Cs₂AuBr (space group P4/mmm, tetragonal)
functional: G0W0@r2SCAN (with r2SCAN's spin-orbit coupling added)
theoretical min. direct gap (G0W0, incl. SOC): 4.26 eV
theoretical direct QP gap minus fundamental QP gap (G_0W_0, SOC included): 0.23 eV

Ca₂ScNbO₆ (space group R3, rhombohedral)
functional: G0W0@r2SCAN (with r2SCAN's spin-orbit coupling added)
theoretical min. direct gap (G0W0, incl. SOC): 5.77 eV
theoretical direct QP gap minus fundamental QP gap (G_0W_0, SOC included): 0.06 eV

LiAsTe₂ (space group Fd3̄m, cubic)
functional: G0W0@r2SCAN (with r2SCAN's spin-orbit coupling added)
theoretical min. direct gap (G0W0, incl. SOC): 1.51 eV
theoretical direct QP gap minus fundamental QP gap (G_0W_0, SOC included): 0.33 eV

Cs₂Pt₃S₄ (space group Fmmm, orthorhombic)
functional: G0W0@r2SCAN (with r2SCAN's spin-orbit coupling added)
theoretical min. direct gap (G0W0, incl. SOC): 2.89 eV
theoretical direct QP gap minus fundamental QP gap (G_0W_0, SOC included): 0.12 eV

CsIBr₂ (space group R3̄m, rhombohedral)
functional: G0W0@r2SCAN (with r2SCAN's spin-orbit coupling added)
theoretical min. direct gap (G0W0, incl. SOC): 4.25 eV
theoretical direct QP gap minus fundamental QP gap (G_0W_0, SOC included): 0.33 eV

Li₂SnGeO₄ (space group C2, monoclinic)
functional: G0W0@r2SCAN (with r2SCAN's spin-orbit coupling added)
theoretical min. direct gap (G0W0, incl. SOC): 4.34 eV
theoretical direct QP gap minus fundamental QP gap (G_0W_0, SOC included): 0.00 eV

Cd₅Te₄Cl₂ (space group C2, monoclinic)
functional: G0W0@r2SCAN (with r2SCAN's spin-orbit coupling added)
theoretical min. direct gap (G0W0, incl. SOC): 1.77 eV
theoretical direct QP gap minus fundamental QP gap (G_0W_0, SOC included): 0.00 eV

TlTaCl₆ (space group R3̄, rhombohedral)
functional: G0W0@r2SCAN (with r2SCAN's spin-orbit coupling added)
theoretical min. direct gap (G0W0, incl. SOC): 4.82 eV
theoretical direct QP gap minus fundamental QP gap (G_0W_0, SOC included): 0.16 eV

CsSnI₂Cl (space group Pnma, orthorhombic)
functional: G0W0@r2SCAN (with r2SCAN's spin-orbit coupling added)
theoretical min. direct gap (G0W0, incl. SOC): 3.85 eV
theoretical direct QP gap minus fundamental QP gap (G_0W_0, SOC included): 0.09 eV

glaserite-type Tl₂MoO₄
functional: G0W0@r2SCAN (with r2SCAN's spin-orbit coupling added)
theoretical min. direct gap (G0W0, incl. SOC): 4.94 eV
theoretical direct QP gap minus fundamental QP gap (G_0W_0, SOC included): 0.17 eV

Na₂GeO₃ (space group Cmc2₁, orthorhombic)
functional: G0W0@r2SCAN (with r2SCAN's spin-orbit coupling added)
theoretical min. direct gap (G0W0, incl. SOC): 6.58 eV
theoretical direct QP gap minus fundamental QP gap (G_0W_0, SOC included): 0.25 eV